Simulation summary

crystal & space group & method & calculated direct gap E$_g$^dir [eV] \\
\hline
YCl$_3$ (yttrium trichloride) & No. 12 & HSE06 & 6.13 \\
FePS & No. 14 & HSE06 & 2.29 \\